Computed values

tetragonal ordered Mg₀.₂Zn₀.₈Te (space group I4̄) | r2SCAN+rVV10 | volume 29 Å³ per atom